First-principles data

| compound | symmetry | case | method | result |
|---|---|---|---|---|
| Bi2Mo3O12 (dibismuth trimolybdenum dodecaoxide) | C2/c, monoclinic | - | r²SCAN | stiffness coefficient c46 -1.5 GPa |
| SrMgAuAg | R3m | Hf substituting for Sr, 1 in 13 | r²SCAN | a-axis lattice constant 4.706 Å; unit cell dimension c 15.32 Å; doped-site bond distance d_avg, averaged over the 14 nearest neighbours 3.176 Å; change in cell volume per atom -3.596 % |
| Ti3O | Cmmm, orthorhombic | - | r²SCAN | interband ε2 averaged over 800–2500 nm 32 |
| V5Ga3 | I4/mcm, tetragonal | - | r²SCAN | logarithmic volume derivative of the magnetic moment 3.57; bulk modulus 131 GPa |